First-principles data

## CrB (Cmcm, orthorhombic)
SCAN results
unit cell volume (8 atoms): 65.84 Å³

## HgTe (F-43m)
LAK results
unit cell volume (8 atoms): 303.1 Å³

## TaNb2W3 (P4/mmm, tetragonal)
PET-OMat-S (machine-learned potential) results
volume of the unit cell: 102.6 Å³
number of formula units Z: 1

## ScCo2SiC (Cmcm)
r2SCAN results
conventional cell volume: 237.4 Å³
number of formula units Z: 4

## Gd12Ta3AsO28 (C2/m, monoclinic)
r2SCAN results
unit cell volume: 1177 Å³
number of atoms in the cell: 88

## Cd3STe2 (P3m1, trigonal)
Stillinger-Weber (force field) results
conventional cell volume (12 atoms): 368.6 Å³
volume per atom: 30.72 Å³

## Ti3TeSe (Cmcm)
HSE06+D3(BJ) results
volume of the conventional unit cell (Z = 4): 369.5 Å³

## Cu7AgP4 (P-43m, cubic)
PET-MAD-S 1.6 (machine-learned potential) results
conventional cell volume (Z = 1): 169.3 Å³

## Nb4CN2 (I4/mmm, tetragonal)
PET-MAD-S 1.6 (machine-learned potential) results
volume of the conventional unit cell (14 atoms): 171.7 Å³

## α-LiAlSi2O6
r2SCAN results
cell volume: 389.6 Å³
number of atoms in the cell: 40

## Zn2GaAl3 (P6_3/mmc, hexagonal)
optB86b-vdW results
cell volume: 193.8 Å³
number of atoms in the cell: 12

## InGa3N4 (P3m1)
GFN1-xTB (tight binding) results
unit cell volume: 111.4 Å³
number of formula units Z: 1